Computed values

## Cr1 Nb3 S6 (space group P6322), (0001) surface
r²SCAN results
remark: on (0001), N next to Cr, H to S
barrier to splitting adsorbed NH3 in r2SCAN: 1.37 eV
energy of NH3's fragments side by side in r2SCAN: -0.29 eV
transition-state energy for splitting NH3 in r2SCAN: -0.113 eV